{"compound": "orthorhombic Br8Cl3Cu4Rb4", "space_group": "Cmmm", "method": "r2SCAN+rVV10", "volume of the conventional unit cell (Z = 2) [Å³]": 1010}
{"compound": "hexagonal intermetallic La5MgIn3", "space_group": "P6_3/mcm", "method": "DFT (r2SCAN)", "volume of the conventional unit cell (Z = 2) [Å³]": 576.9, "volume per atom [Å³]": 32.05}
{"compound": "monoclinic intermetallic HfTi3Ni4", "space_group": "Pm", "method": "DFT (r2SCAN)", "volume of the conventional unit cell (8 atoms) [Å³]": 113.3}
{"compound": "orthorhombic BaCuO2 (barium copper oxide)", "space_group": "Cmmm", "method": "hybrid DFT (HSE06)", "volume of the conventional unit cell [Å³]": 243.9, "number of formula units Z": 4, "volume per atom [Å³]": 15.24}